Simulation summary

Compound, Symmetry, Method, Result
PrRh2Si2, I4/mmm, r²SCAN, cell volume 171.6 Å³; number of atoms in the cell 10
CGeSn2, Pmc2_1, PET-MAD-S 1.6 (machine-learned potential), unit cell volume (8 atoms) 173.3 Å³
luzonite Ga3AlAs4, P-43m, r2SCAN+rVV10, unit cell volume 180.5 Å³; number of atoms in the cell 8
Ca2CoNi3, C2/m, PBEsol, volume of the unit cell (12 atoms) 176.0 Å³
rock-salt thallium bromide, -, r2SCAN+rVV10, volume of the unit cell (8 atoms) 289.0 Å³
α-tin, -, r²SCAN, conventional cell volume 283.0 Å³; number of atoms in the cell 8
CdZnS2, R3m, MACE-MPA-0+D3(BJ) (machine-learned potential), unit cell volume (hexagonal axes) 267.0 Å³; number of formula units Z 3
CdLi4N2, R-3m, PBEsol, unit cell volume (hexagonal axes) 229.0 Å³; number of atoms in the cell 21
PdPt3Si4Sr2, P-4m2, r²SCAN, conventional cell volume 183.4 Å³; number of formula units Z 1; volume per atom 18.34 Å³
Al4HfNb, F-43m, PET-MAD-S 1.6 (machine-learned potential), volume of the conventional unit cell (24 atoms) 390.6 Å³
Te2Tl, Pnnm, r2SCAN+rVV10, cell volume V 218.9 Å³; number of formula units Z 2; volume per atom 36.48 Å³
Ge2HfNi, Pmn2_1, r²SCAN, unit cell volume (8 atoms) 128.1 Å³; volume per atom 16.01 Å³